Computed values

When Zn$_{2}$AsP (Pca2$_{1}$, orthorhombic) is calculated with HSE06, the total spin moment is 0.00 μB per formula unit.